DFT results

## wurtzite BeTe (P6₃mc, No. 186)
PBEsol results
volume of the conventional unit cell (4 atoms): 88.02 Å³

## SrPd2Ge2 (I4/mmm)
PET-OMAD-S (machine-learned potential) results
volume of the conventional unit cell: 193.9 Å³
number of atoms in the cell: 10